First-principles data

r²SCAN gives Fe7Mn6 (space group R-3m) a bulk modulus of 117 GPa.
r²SCAN gives a neutral Al vacancy defect in C5A3 (Al6Ca5O14) (Wyckoff 4a, (x, y, z) = (0, 0.2, 0.3), Al-rich chemical potentials) a unrelaxed formation energy of 13.44 eV and a change of net moment of 1 μB.
r²SCAN+rVV10 predicts that BrCdCu2I3 (space group Cm) has a hole mass (at 9° from [101]) of 0.90 m_e, a hole mass (along b) of 1.8 m_e and a hole mass (at 26° from c) of 2.4 m_e.
mBEEF gives the As2CrSc (11-20) surface (space group R-3m) (5.6 Å thin film) a density of states within about 0.2 eV of the Fermi level of 0.557 states/eV per atom, a spin polarisation near the Fermi level of 71.03 % and a largest spin moment on one atom of 3.567 μB.
PET-MAD-S 1.6 (machine-learned potential) predicts that AlGaNP (space group Pmc2_1) has an elastic Debye temperature of 578.1 K.
r²SCAN+rVV10 predicts that BrI4Rb (space group P-1) has a quadrupole coupling size (Br) of 221 MHz and a highest NQR line (Br) of 113 MHz.
PET-OMat-S (machine-learned potential) predicts that a Fe-on-P substitution in chalcopyrite-type CuN2P (substitution level 1/8) has a substitution energy of 1.7 eV.
r²SCAN gives Fe2Rh (space group P4/mmm) a field gradient Vzz (Rh) of 0.47 ×10²¹ V/m² and a field gradient's asymmetry (Rh) of 0.00.